Simulation summary

With PBEsol, we obtain for Ba2OHI (P1, no. 1) (remark: doubtful: it relaxed to a cell whose proportions differ from the given one's by over 8%) a calculated energy gap of 2.2 eV.
With rVV10, we obtain for C12H11Cl3CoN6 (P-1, no. 2) a calculated energy gap of 1.1 eV.
With HSE06, we obtain for In6WO12 (R-3, no. 148) a calculated energy gap of 3.8 eV.
With HSE06, we obtain for Mg4S2SeTe (Cm) a calculated energy gap of 2.9 eV.